First-principles data

Rb3Tl3Cl2Br4 (space group Cm, #8)
functional: HSE
volume of the conventional unit cell: 929.3 Å³
number of atoms in the cell: 24
volume per atom: 38.72 Å³

LaMg5P4 (space group P-3m1, #164)
functional: r²SCAN
cell volume V (Z = 1): 208.9 Å³

TmCoO3 (space group Pnma)
functional: r²SCAN+U
cell volume (Z = 4): 198.8 Å³

Ba4CdO5 (space group I4/m, #87)
functional: SCAN+rVV10
volume of the unit cell: 384.9 Å³
number of formula units Z: 2

cubic perovskite TlMnCl3 (space group Pm-3m)
functional: GGA-PBE
unit cell volume: 127.8 Å³
number of formula units Z: 1

Li3SnC2 (space group Imm2, #44)
functional: GGA-PBE
unit cell volume (24 atoms): 417.4 Å³
volume per atom: 17.39 Å³

SrMnHgP2 (space group P21/m, #11)
functional: r²SCAN
conventional cell volume (Z = 2): 225.5 Å³

Bi2IBr (space group C2/m)
functional: r²SCAN+D4
unit cell volume (16 atoms): 608.5 Å³

Lu2BiAsO8 (space group C2, #5)
functional: r²SCAN
unit-cell volume: 289.7 Å³
number of formula units Z: 2

Zr2V2GeSi (space group P4mm, #99)
functional: SevenNet-0 (machine-learned potential)
cell volume: 100.7 Å³
number of atoms in the cell: 6
volume per atom: 16.78 Å³

MnThGeO6 (space group P312, #149)
functional: r²SCAN
volume of the conventional unit cell: 106.7 Å³
number of formula units Z: 1

Li5Nb6O18 (space group P1, #1)
functional: r²SCAN
unit cell volume: 639.7 Å³
number of atoms in the cell: 58
volume per atom: 11.03 Å³

Zn2CdSe3 (space group Cmc21, #36)
functional: r²SCAN
unit cell volume (24 atoms): 592.0 Å³
volume per atom: 24.67 Å³

Sc3Ga2Al2N7 (space group R-3m, #166)
functional: GGA-PBEsol
unit cell volume (hexagonal axes): 413.4 Å³
number of formula units Z: 3

MgNiP (space group P-6m2, #187)
functional: r²SCAN
cell volume V: 44.08 Å³
number of atoms in the cell: 3

SiPtO4 (space group Cmmm, #65)
functional: GGA-PBEsol
unit cell volume (Z = 2): 111.5 Å³

LiAcMgSe3 (space group P21/m, #11)
functional: r²SCAN
cell volume (12 atoms): 294.1 Å³

AgIn6Bi (space group P4/mmm, #123)
functional: r²SCAN
volume of the unit cell: 206.7 Å³
number of atoms in the cell: 8
volume per atom: 25.84 Å³

In4Ga2PAs5 (space group C2, #5)
functional: PBE+D3(BJ)
volume of the unit cell (24 atoms): 630.9 Å³
volume per atom: 26.29 Å³

ZrIr3B2 (space group P6/mmm, #191)
functional: GGA-PBE
conventional cell volume (Z = 1): 78.63 Å³
volume per atom: 13.10 Å³

MgTa2Ti (space group P4/mmm)
functional: optB88-vdW
cell volume (Z = 1): 73.27 Å³

Zr2TaGe2 (space group P4/mbm, #127)
functional: r²SCAN
cell volume (Z = 2): 183.7 Å³

Pt2PdIn4 (space group R-3m, #166)
functional: r²SCAN
unit cell volume (hexagonal axes): 443.6 Å³
number of atoms in the cell: 21

RbKCdTe2 (space group I-4m2)
functional: r²SCAN+D4
cell volume (Z = 2): 389.0 Å³
volume per atom: 38.90 Å³

SnSi5 (space group Amm2, #38)
functional: GFN1-xTB (tight binding)
cell volume: 560.4 Å³
number of atoms in the cell: 24

Pd3InH (space group Pm-3m)
functional: r²SCAN
unit-cell volume: 66.60 Å³
number of atoms in the cell: 5

Be3Al2Ge3As8 (space group I-43m, #217)
functional: GGA-PBEsol
conventional cell volume: 1311 Å³
number of formula units Z: 4

ZnF2 (space group P6222, #180)
functional: GGA-PBEsol
conventional cell volume (9 atoms): 201.1 Å³

CaLaPt10Sb2 (space group R-3, #148)
functional: r²SCAN
volume of the conventional unit cell (hexagonal axes, Z = 3): 780.4 Å³
volume per atom: 18.58 Å³

As2Te2Se (space group R-3m, #166)
functional: HSE06+D3
volume of the unit cell (hexagonal axes): 398.7 Å³
number of atoms in the cell: 15

RhCuAl2 (space group P4/mmm, #123)
functional: GGA-PBE
cell volume V: 53.90 Å³
number of formula units Z: 1

AuAlS2 (space group I-42d, #122)
functional: r²SCAN+rVV10
cell volume V: 329.3 Å³
number of formula units Z: 4